When InLaB12 (Fm-3m) is calculated with r2SCAN, the NN B–B separation is 1.71 angstrom, the nearest-neighbour bond length d(In–B) is 3.09 angstrom and the nearest-neighbour bond length d(La–B) is 3.09 angstrom.

When Al2Sr3Si3O12 (Ia-3d) is calculated with r2SCAN0, the theoretical Eg^dir is 7.61 eV, the theoretical energy gap including spin-orbit interaction is 7.60 eV, the mass density is 4.46 g/cm3 and the E_compound − E_competing phases is 85 meV per atom.